DFT results

compound & space group & functional & remark & result \\
\hline
FeRuTe4 & P2/m & r2SCAN + spin-orbit coupling & The undoped crystal's own electrons and holes change the coefficient by 10 μV/K or more up to 10¹⁹ per cm³ at 600 K and up to 10²⁰ at 900 K, and the second set's often at heavier doping and lower temperature too. Those values hang on the gap, and on giving electrons and holes the same relaxation time. r2SCAN usually makes a gap too narrow & largest principal value of the undoped σ/τ tensor at room temperature 0.0013 ×10¹⁸ per Ω m s; largest principal value of the undoped σ/τ tensor at 600 K 0.16 ×10¹⁸ per Ω m s; largest principal value of the undoped σ/τ tensor at 900 K 1.0 ×10¹⁸ per Ω m s; undoped electrical conductivity over relaxation time along the second principal axis at room temperature 0.0012 ×10¹⁸ per Ω m s; undoped electrical conductivity over relaxation time along the second principal axis at 600 K 0.16 ×10¹⁸ per Ω m s; undoped electrical conductivity over relaxation time along the second principal axis at 900 K 1.0 ×10¹⁸ per Ω m s \\
BaHfN$_2$ & P4/nmm, No. 129 & r2SCAN + spin-orbit coupling & - & intrinsic conductivity per unit relaxation time (σ/τ) at T = 900 K 0.00063 ×10¹⁸ per Ω m s \\
DyRh₃Si₂ & P6/mmm, hexagonal & r2SCAN + spin-orbit coupling & The undoped crystal's own electrons and holes change the coefficient by 10 μV/K or more up to 10²¹ per cm³ at 300 K, up to 10²¹ at 600 K and up to 10²¹ at 900 K, and the second set's often at heavier doping and lower temperature too. Those values, of which some even have their sign reversed, hang on the overlap, and on giving electrons and holes the same relaxation time & intrinsic conductivity per unit relaxation time (σ/τ) at room temperature 530 ×10¹⁸ per Ω m s; intrinsic conductivity per unit relaxation time (σ/τ) at T = 600 K 540 ×10¹⁸ per Ω m s; intrinsic conductivity per unit relaxation time (σ/τ) at T = 900 K 550 ×10¹⁸ per Ω m s \\
AuCdSb & F-43m, No. 216 & HSE06 + spin-orbit coupling & - & intrinsic conductivity per unit relaxation time (σ/τ) at room temperature 400 ×10¹⁸ per Ω m s; intrinsic conductivity per unit relaxation time (σ/τ) at T = 600 K 400 ×10¹⁸ per Ω m s; intrinsic conductivity per unit relaxation time (σ/τ) at T = 900 K 410 ×10¹⁸ per Ω m s \\
chalcopyrite GaAlAs$_2$ & - & HSE06 + spin-orbit coupling & - & intrinsic a-axis conductivity per unit relaxation time (σ$_a$/τ) at T = 900 K 4.2e-05 ×10¹⁸ per Ω m s; ratio of c-axis electrical conductivity to relaxation time at 900 K without doping 4.2e-05 ×10¹⁸ per Ω m s \\
SrPt$_4$As$_6$ & C2/c, No. 15 & r2SCAN + spin-orbit coupling & The undoped crystal's own electrons and holes change the coefficient by 10 μV/K or more up to 10¹⁹ per cm³ at 600 K and up to 10²⁰ at 900 K, and the second set's often at heavier doping and lower temperature too. Those values, of which some even have their sign reversed, hang on the gap, and on giving electrons and holes the same relaxation time. r2SCAN usually makes a gap too narrow. HSE06 gives these bands a gap of 0.49 eV & intrinsic conductivity per unit relaxation time (σ/τ) at room temperature 0.0046 ×10¹⁸ per Ω m s; intrinsic conductivity per unit relaxation time (σ/τ) at T = 600 K 0.32 ×10¹⁸ per Ω m s; intrinsic conductivity per unit relaxation time (σ/τ) at T = 900 K 1.7 ×10¹⁸ per Ω m s \\
CaRh$_2$B$_2$ & Fddd, No. 70 & r2SCAN + spin-orbit coupling & The undoped crystal's own electrons and holes change the coefficient by 10 μV/K or more up to 10²¹ per cm³ at 300 K, up to 10²¹ at 600 K and up to 10²¹ at 900 K, and the second set's often at heavier doping and lower temperature too. Those values hang on the overlap, and on giving electrons and holes the same relaxation time. r2SCAN can close a real gap. HSE06 gives these bands no gap & intrinsic a-axis conductivity per unit relaxation time (σ$_a$/τ) at room temperature 130 ×10¹⁸ per Ω m s; intrinsic a-axis conductivity per unit relaxation time (σ$_a$/τ) at T = 600 K 120 ×10¹⁸ per Ω m s; intrinsic a-axis conductivity per unit relaxation time (σ$_a$/τ) at T = 900 K 130 ×10¹⁸ per Ω m s; intrinsic electrical conductivity in the b direction divided by the relaxation time at room temperature 140 ×10¹⁸ per Ω m s; intrinsic electrical conductivity in the b direction divided by the relaxation time at 600 K 140 ×10¹⁸ per Ω m s; intrinsic electrical conductivity in the b direction divided by the relaxation time at 900 K 150 ×10¹⁸ per Ω m s \\
BeCdGe$_2$P$_4$ & I-4, No. 82 & HSE06 + spin-orbit coupling & - & intrinsic a-axis conductivity per unit relaxation time (σ$_a$/τ) at T = 900 K 0.00023 ×10¹⁸ per Ω m s; ratio of c-axis electrical conductivity to relaxation time at 900 K without doping 0.00019 ×10¹⁸ per Ω m s \\
AgCuZnSiTe$_4$ & I-4, No. 82 & HSE06 + spin-orbit coupling & - & intrinsic a-axis conductivity per unit relaxation time (σ$_a$/τ) at T = 600 K 0.0017 ×10¹⁸ per Ω m s; intrinsic a-axis conductivity per unit relaxation time (σ$_a$/τ) at T = 900 K 0.045 ×10¹⁸ per Ω m s; ratio of c-axis electrical conductivity to relaxation time at 600 K without doping 0.0014 ×10¹⁸ per Ω m s; ratio of c-axis electrical conductivity to relaxation time at 900 K without doping 0.036 ×10¹⁸ per Ω m s \\
Ge2Sb2Te5 & Cm & HSE06 + spin-orbit coupling & - & intrinsic conductivity per unit relaxation time (σ/τ) at room temperature 11 ×10¹⁸ per Ω m s; intrinsic conductivity per unit relaxation time (σ/τ) at T = 600 K 18 ×10¹⁸ per Ω m s; intrinsic conductivity per unit relaxation time (σ/τ) at T = 900 K 27 ×10¹⁸ per Ω m s \\
NaLi5Sn4 & R3m & r2SCAN + spin-orbit coupling & The undoped crystal's own electrons and holes change the coefficient by 10 μV/K or more up to 10²¹ per cm³ at 300 K, up to 10²¹ at 600 K and up to 10²¹ at 900 K, and the second set's often at heavier doping and lower temperature too. Those values, of which some even have their sign reversed, hang on the overlap, and on giving electrons and holes the same relaxation time. r2SCAN can close a real gap. HSE06 gives these bands no gap & intrinsic a-axis conductivity per unit relaxation time (σ$_a$/τ) at room temperature 160 ×10¹⁸ per Ω m s; intrinsic a-axis conductivity per unit relaxation time (σ$_a$/τ) at T = 600 K 170 ×10¹⁸ per Ω m s; intrinsic a-axis conductivity per unit relaxation time (σ$_a$/τ) at T = 900 K 170 ×10¹⁸ per Ω m s; ratio of c-axis electrical conductivity to relaxation time at room temperature without doping 120 ×10¹⁸ per Ω m s; ratio of c-axis electrical conductivity to relaxation time at 600 K without doping 120 ×10¹⁸ per Ω m s; ratio of c-axis electrical conductivity to relaxation time at 900 K without doping 110 ×10¹⁸ per Ω m s \\
Rb$_2$Se$_3$ & Cmc2$_1$, No. 36 & r2SCAN + spin-orbit coupling & The undoped crystal's own electrons and holes change the coefficient by 10 μV/K or more up to 10¹⁹ per cm³ at 900 K, and the second set's often at heavier doping and lower temperature too. Those values, of which some even have their sign reversed, hang on the gap, and on giving electrons and holes the same relaxation time. r2SCAN usually makes a gap too narrow. HSE06 gives these bands a gap of 1.55 eV & intrinsic conductivity per unit relaxation time (σ/τ) at T = 600 K 0.0010 ×10¹⁸ per Ω m s; intrinsic conductivity per unit relaxation time (σ/τ) at T = 900 K 0.041 ×10¹⁸ per Ω m s \\
As$_2$Se$_3$ (arsenic triselenide) & C2/m, No. 12 & HSE06 + spin-orbit coupling & - & largest principal value of the undoped σ/τ tensor at 600 K 0.0016 ×10¹⁸ per Ω m s; largest principal value of the undoped σ/τ tensor at 900 K 0.072 ×10¹⁸ per Ω m s; undoped electrical conductivity over relaxation time along the second principal axis at 600 K 0.00093 ×10¹⁸ per Ω m s; undoped electrical conductivity over relaxation time along the second principal axis at 900 K 0.036 ×10¹⁸ per Ω m s \\
Rb$_2$Ba$_3$Cu$_2$Sb$_2$S$_{10}$ & C2/m, No. 12 & r2SCAN + spin-orbit coupling & The undoped crystal's own electrons and holes change the coefficient by 10 μV/K or more up to 10¹⁸ per cm³ at 900 K, and the second set's often at heavier doping and lower temperature too. Those values hang on the gap, and on giving electrons and holes the same relaxation time. r2SCAN usually makes a gap too narrow & largest principal value of the undoped σ/τ tensor at 900 K 0.0018 ×10¹⁸ per Ω m s; undoped electrical conductivity over relaxation time along the second principal axis at 900 K 0.00058 ×10¹⁸ per Ω m s; σ$_3$/τ (undoped, 900 K) 0.00041 ×10¹⁸ per Ω m s \\
BeP$_2$ (beryllium diphosphide) & C2/c, No. 15 & r2SCAN + spin-orbit coupling & The undoped crystal's own electrons and holes change the coefficient by 10 μV/K or more up to 10¹⁸ per cm³ at 900 K, and the second set's often at heavier doping and lower temperature too. Those values hang on the gap, and on giving electrons and holes the same relaxation time. r2SCAN usually makes a gap too narrow. HSE06 gives these bands a gap of 1.53 eV & intrinsic conductivity per unit relaxation time (σ/τ) at T = 600 K 0.00040 ×10¹⁸ per Ω m s; intrinsic conductivity per unit relaxation time (σ/τ) at T = 900 K 0.023 ×10¹⁸ per Ω m s \\
η-Ta2N3 & Pnma & HSE06 + spin-orbit coupling & - & ratio of c-axis electrical conductivity to relaxation time at room temperature without doping 52 ×10¹⁸ per Ω m s; ratio of c-axis electrical conductivity to relaxation time at 600 K without doping 53 ×10¹⁸ per Ω m s; ratio of c-axis electrical conductivity to relaxation time at 900 K without doping 55 ×10¹⁸ per Ω m s \\